Crystal; Symmetry; Theory; Result
TlMn3(CO3)4; R32; r2SCAN+U; "unscreened plasma frequency 0.37 eV; rms band velocity at the Fermi level 1.24 ×10⁵ m/s; resistivity–mean free path product (ρλ) 573 ×10⁻¹⁶ Ω m²; ωp,min 0.35 eV; maximum plasma energy ħω_p 0.38 eV; product of resistivity and electron mean free path along the most favourable axis 528 ×10⁻¹⁶ Ω m²"
LiRhAl2; Fm-3m; r2SCAN meta-GGA; "unscreened plasma frequency 7.39 eV; rms band velocity at the Fermi level 8.99 ×10⁵ m/s; resistivity–mean free path product (ρλ) 8.32 ×10⁻¹⁶ Ω m²"
Y3RuGe2; Pnma; r2SCAN meta-GGA; "unscreened plasma frequency 1.48 eV; rms band velocity at the Fermi level 1.77 ×10⁵ m/s; resistivity–mean free path product (ρλ) 45.6 ×10⁻¹⁶ Ω m²; ωp,min 0.80 eV; maximum plasma energy ħω_p 2.26 eV; product of resistivity and electron mean free path along the most favourable axis 21.1 ×10⁻¹⁶ Ω m²"
Ni4In; I4/m; r2SCAN meta-GGA; "unscreened plasma frequency 5.06 eV; rms band velocity at the Fermi level 3.49 ×10⁵ m/s; resistivity–mean free path product (ρλ) 9.59 ×10⁻¹⁶ Ω m²; ωp,min 5.05 eV; maximum plasma energy ħω_p 5.06 eV; product of resistivity and electron mean free path along the most favourable axis 8.76 ×10⁻¹⁶ Ω m²"
Pd2Cu2Ag2Au; C2/m; r2SCAN meta-GGA; "unscreened plasma frequency 5.87 eV; rms band velocity at the Fermi level 8.35 ×10⁵ m/s; resistivity–mean free path product (ρλ) 12.6 ×10⁻¹⁶ Ω m²; ωp,min 5.43 eV; maximum plasma energy ħω_p 6.29 eV; product of resistivity and electron mean free path along the most favourable axis 10.9 ×10⁻¹⁶ Ω m²"
Ba2Cu5Zn12; R-3m; r2SCAN meta-GGA; "unscreened plasma frequency 3.82 eV; rms band velocity at the Fermi level 5.42 ×10⁵ m/s; resistivity–mean free path product (ρλ) 20.3 ×10⁻¹⁶ Ω m²; ωp,min 3.44 eV; maximum plasma energy ħω_p 4.47 eV; product of resistivity and electron mean free path along the most favourable axis 15.6 ×10⁻¹⁶ Ω m²"
NiCuSn2; P-3m1; r2SCAN meta-GGA; "unscreened plasma frequency 6.99 eV; rms band velocity at the Fermi level 9.40 ×10⁵ m/s; resistivity–mean free path product (ρλ) 9.71 ×10⁻¹⁶ Ω m²; ωp,min 5.82 eV; maximum plasma energy ħω_p 7.51 eV; product of resistivity and electron mean free path along the most favourable axis 8.77 ×10⁻¹⁶ Ω m²"
Rh2AuZn9; P4/mmm; r2SCAN meta-GGA; "unscreened plasma frequency 5.86 eV; rms band velocity at the Fermi level 8.27 ×10⁵ m/s; resistivity–mean free path product (ρλ) 12.4 ×10⁻¹⁶ Ω m²; ωp,min 4.41 eV; maximum plasma energy ħω_p 6.46 eV; product of resistivity and electron mean free path along the most favourable axis 10.3 ×10⁻¹⁶ Ω m²"
V2GaN MAX phase; -; r2SCAN meta-GGA; "unscreened plasma frequency 2.77 eV; rms band velocity at the Fermi level 2.24 ×10⁵ m/s; resistivity–mean free path product (ρλ) 15.0 ×10⁻¹⁶ Ω m²; ωp,min 1.94 eV; maximum plasma energy ħω_p 3.10 eV; product of resistivity and electron mean free path along the most favourable axis 12.3 ×10⁻¹⁶ Ω m²"
BaCu3Zn; P21/m; r2SCAN meta-GGA; "unscreened plasma frequency 3.68 eV; rms band velocity at the Fermi level 4.69 ×10⁵ m/s; resistivity–mean free path product (ρλ) 18.8 ×10⁻¹⁶ Ω m²; ωp,min 2.22 eV; maximum plasma energy ħω_p 4.59 eV; product of resistivity and electron mean free path along the most favourable axis 12.3 ×10⁻¹⁶ Ω m²"
Zr9Mo4P; P63/mmc; r2SCAN meta-GGA; "unscreened plasma frequency 1.81 eV; rms band velocity at the Fermi level 1.96 ×10⁵ m/s; resistivity–mean free path product (ρλ) 32.0 ×10⁻¹⁶ Ω m²; ωp,min 1.50 eV; maximum plasma energy ħω_p 2.30 eV; product of resistivity and electron mean free path along the most favourable axis 20.9 ×10⁻¹⁶ Ω m²"
Cs2Cu2IrO6; R-3m; r2SCAN+U; "unscreened plasma frequency 2.01 eV; rms band velocity at the Fermi level 2.75 ×10⁵ m/s; resistivity–mean free path product (ρλ) 36.2 ×10⁻¹⁶ Ω m²; ωp,min 0.51 eV; maximum plasma energy ħω_p 2.43 eV; product of resistivity and electron mean free path along the most favourable axis 25.0 ×10⁻¹⁶ Ω m²"
Zr2Au2In; P4/mbm; r2SCAN meta-GGA; "unscreened plasma frequency 3.38 eV; rms band velocity at the Fermi level 4.23 ×10⁵ m/s; resistivity–mean free path product (ρλ) 19.6 ×10⁻¹⁶ Ω m²; ωp,min 2.83 eV; maximum plasma energy ħω_p 4.28 eV; product of resistivity and electron mean free path along the most favourable axis 12.0 ×10⁻¹⁶ Ω m²"
RbSrSnSe3; Cmcm; r2SCAN+rVV10; "unscreened plasma frequency 2.51 eV; rms band velocity at the Fermi level 10.4 ×10⁵ m/s; resistivity–mean free path product (ρλ) 81.4 ×10⁻¹⁶ Ω m²; ωp,min 0.14 eV; maximum plasma energy ħω_p 4.34 eV; product of resistivity and electron mean free path along the most favourable axis 27.2 ×10⁻¹⁶ Ω m²"
SrCo2Ga; P63/mmc; r2SCAN meta-GGA; "unscreened plasma frequency 4.38 eV; rms band velocity at the Fermi level 6.66 ×10⁵ m/s; resistivity–mean free path product (ρλ) 19.0 ×10⁻¹⁶ Ω m²; ωp,min 0.76 eV; maximum plasma energy ħω_p 5.34 eV; product of resistivity and electron mean free path along the most favourable axis 12.9 ×10⁻¹⁶ Ω m²"
CrRh4Pt4; I4/mmm; r2SCAN meta-GGA; "unscreened plasma frequency 6.12 eV; rms band velocity at the Fermi level 4.44 ×10⁵ m/s; resistivity–mean free path product (ρλ) 6.29 ×10⁻¹⁶ Ω m²; ωp,min 5.96 eV; maximum plasma energy ħω_p 6.45 eV; product of resistivity and electron mean free path along the most favourable axis 5.67 ×10⁻¹⁶ Ω m²"
Mn5In3O12; P1; r2SCAN+U; "unscreened plasma frequency 1.69 eV; rms band velocity at the Fermi level 2.87 ×10⁵ m/s; resistivity–mean free path product (ρλ) 53.3 ×10⁻¹⁶ Ω m²; ωp,min 0.65 eV; maximum plasma energy ħω_p 2.30 eV; product of resistivity and electron mean free path along the most favourable axis 28.7 ×10⁻¹⁶ Ω m²"
YSnTe; P4/nmm; r2SCAN+rVV10; "unscreened plasma frequency 4.76 eV; rms band velocity at the Fermi level 7.25 ×10⁵ m/s; resistivity–mean free path product (ρλ) 18.7 ×10⁻¹⁶ Ω m²; ωp,min 1.85 eV; maximum plasma energy ħω_p 5.68 eV; product of resistivity and electron mean free path along the most favourable axis 13.8 ×10⁻¹⁶ Ω m²"
LaMgCd2; Fm-3m; r2SCAN meta-GGA; "unscreened plasma frequency 4.82 eV; rms band velocity at the Fermi level 7.65 ×10⁵ m/s; resistivity–mean free path product (ρλ) 16.3 ×10⁻¹⁶ Ω m²"
Ba6IrPdAu2; R3; r2SCAN meta-GGA; "unscreened plasma frequency 1.98 eV; rms band velocity at the Fermi level 2.89 ×10⁵ m/s; ωp,min 1.88 eV; maximum plasma energy ħω_p 2.16 eV"
Y5Ru2In; I4/mcm; r2SCAN meta-GGA; "unscreened plasma frequency 2.32 eV; rms band velocity at the Fermi level 2.79 ×10⁵ m/s; resistivity–mean free path product (ρλ) 27.0 ×10⁻¹⁶ Ω m²; ωp,min 2.16 eV; maximum plasma energy ħω_p 2.40 eV; product of resistivity and electron mean free path along the most favourable axis 26.0 ×10⁻¹⁶ Ω m²"
Hf4Nb2Al3C3; C2/c; r2SCAN meta-GGA; "unscreened plasma frequency 2.87 eV; rms band velocity at the Fermi level 3.92 ×10⁵ m/s; resistivity–mean free path product (ρλ) 25.4 ×10⁻¹⁶ Ω m²; ωp,min 2.65 eV; maximum plasma energy ħω_p 3.04 eV; product of resistivity and electron mean free path along the most favourable axis 23.6 ×10⁻¹⁶ Ω m²"
NiRh4Ir4; I4/mmm; r2SCAN meta-GGA; "unscreened plasma frequency 5.12 eV; rms band velocity at the Fermi level 3.43 ×10⁵ m/s; resistivity–mean free path product (ρλ) 6.96 ×10⁻¹⁶ Ω m²; ωp,min 5.00 eV; maximum plasma energy ħω_p 5.33 eV; product of resistivity and electron mean free path along the most favourable axis 6.04 ×10⁻¹⁶ Ω m²"
Pd2InF8; C2/m; r2SCAN+rVV10; "unscreened plasma frequency 1.84 eV; rms band velocity at the Fermi level 4.01 ×10⁵ m/s; resistivity–mean free path product (ρλ) 58.2 ×10⁻¹⁶ Ω m²; ωp,min 0.07 eV; maximum plasma energy ħω_p 3.17 eV; product of resistivity and electron mean free path along the most favourable axis 19.5 ×10⁻¹⁶ Ω m²"
Ti13Co8Al9; R3m; r2SCAN meta-GGA; "unscreened plasma frequency 0.75 eV; rms band velocity at the Fermi level 0.91 ×10⁵ m/s; resistivity–mean free path product (ρλ) 86.5 ×10⁻¹⁶ Ω m²; ωp,min 0.74 eV; maximum plasma energy ħω_p 0.77 eV; product of resistivity and electron mean free path along the most favourable axis 80.4 ×10⁻¹⁶ Ω m²"
TaCrMn4; F-43m; r2SCAN meta-GGA; "unscreened plasma frequency 2.01 eV; rms band velocity at the Fermi level 1.87 ×10⁵ m/s; resistivity–mean free path product (ρλ) 24.6 ×10⁻¹⁶ Ω m²"
Mg3CoPd2In3; P-62m; r2SCAN meta-GGA; "unscreened plasma frequency 3.54 eV; rms band velocity at the Fermi level 5.08 ×10⁵ m/s; resistivity–mean free path product (ρλ) 22.1 ×10⁻¹⁶ Ω m²; ωp,min 3.46 eV; maximum plasma energy ħω_p 3.70 eV; product of resistivity and electron mean free path along the most favourable axis 19.4 ×10⁻¹⁶ Ω m²"
NiIr4CuGa2; P4/mmm; r2SCAN meta-GGA; "unscreened plasma frequency 5.37 eV; rms band velocity at the Fermi level 5.81 ×10⁵ m/s; resistivity–mean free path product (ρλ) 11.5 ×10⁻¹⁶ Ω m²; ωp,min 5.15 eV; maximum plasma energy ħω_p 5.47 eV; product of resistivity and electron mean free path along the most favourable axis 10.8 ×10⁻¹⁶ Ω m²"
Mg3MnTa3N8; R-3m; r2SCAN meta-GGA; "unscreened plasma frequency 2.74 eV; rms band velocity at the Fermi level 4.44 ×10⁵ m/s; resistivity–mean free path product (ρλ) 30.2 ×10⁻¹⁶ Ω m²; ωp,min 1.68 eV; maximum plasma energy ħω_p 3.14 eV; product of resistivity and electron mean free path along the most favourable axis 23.4 ×10⁻¹⁶ Ω m²"
Ce3Ni13B2; P6/mmm; r2SCAN meta-GGA; "unscreened plasma frequency 2.39 eV; rms band velocity at the Fermi level 1.84 ×10⁵ m/s; resistivity–mean free path product (ρλ) 17.8 ×10⁻¹⁶ Ω m²; ωp,min 1.95 eV; maximum plasma energy ħω_p 3.09 eV; product of resistivity and electron mean free path along the most favourable axis 11.2 ×10⁻¹⁶ Ω m²"
CaPdAs; Pnma; r2SCAN meta-GGA; "unscreened plasma frequency 3.71 eV; rms band velocity at the Fermi level 4.72 ×10⁵ m/s; resistivity–mean free path product (ρλ) 17.5 ×10⁻¹⁶ Ω m²; ωp,min 2.75 eV; maximum plasma energy ħω_p 4.73 eV; product of resistivity and electron mean free path along the most favourable axis 10.4 ×10⁻¹⁶ Ω m²"
Ta4Nb3Mn; P4/mmm; r2SCAN meta-GGA; "unscreened plasma frequency 6.72 eV; rms band velocity at the Fermi level 5.34 ×10⁵ m/s; resistivity–mean free path product (ρλ) 6.19 ×10⁻¹⁶ Ω m²; ωp,min 4.53 eV; maximum plasma energy ħω_p 7.58 eV; product of resistivity and electron mean free path along the most favourable axis 4.89 ×10⁻¹⁶ Ω m²"